Simulation summary

According to r²SCAN+rVV10, HfNa2Se6U2 (C2/m) has a magnitude of the U spin magnetic moment with spin-orbit coupling of 2.41 Bohr magnetons, a magnitude of the Hf spin magnetic moment with spin-orbit coupling of 0.16 Bohr magnetons and a total spin magnetic moment with spin-orbit coupling of 5.77 μB per formula unit.
At the r²SCAN level, Pb2EuAl3O8 (Pn-3m) shows a magnitude of the Eu spin magnetic moment with spin-orbit coupling of 5.96 Bohr magnetons and a total spin magnetic moment with spin-orbit coupling of 5.98 μB per formula unit.